[PBEsol+DMFT] Cu2SnSiBr12 in P-1: maximum long-time d-shell magnetic moment in the paramagnetic phase = 0.046 μ_B, largest unscreened (instantaneous) d-shell local moment = 0.301 μ_B, quasiparticle mass renormalization = 1.004
[PBEsol+DMFT] orthorhombic calcium ferrate(IV), (100) surface plane, t_film = 7.9 Å: maximum long-time d-shell magnetic moment in the paramagnetic phase = 3.805 μ_B, largest unscreened (instantaneous) d-shell local moment = 3.954 μ_B